First-principles data

| formula | symmetry | theory | result |
|---|---|---|---|
| As3Rh4Si | No. 6 | DFT-r2SCAN | cell volume V 121.0 Å³; number of formula units Z 1; volume per atom 15.13 Å³ |
| Ti2IrB2 | P4/mbm | DFT-r2SCAN | volume of the conventional unit cell (Z = 2) 110.7 Å³ |
| Ge4Hf3NbTa4 | No. 38 | DFT-HSE06 | unit cell volume 431.4 Å³; number of atoms in the cell 24 |
| TiVMoAl | F-43m | DFT-r2SCAN | conventional cell volume (16 atoms) 241.9 Å³; volume per atom 15.12 Å³ |
| Co2In2SbSn | No. 160 | DFT-PBEsol | volume of the unit cell (hexagonal axes) 342.8 Å³; number of atoms in the cell 18 |
| Ag2Cl6CuMg | No. 1 | DFT-r2SCAN | unit cell volume 215.3 Å³; number of atoms in the cell 10 |
| AuLa2Ni2 | No. 65 | DFT-r2SCAN | unit cell volume 213.9 Å³; number of atoms in the cell 10; volume per atom 21.39 Å³ |
| C4H16Br3CeO4 | No. 2 | r2SCAN+rVV10 | unit-cell volume (56 atoms) 661.9 Å³ |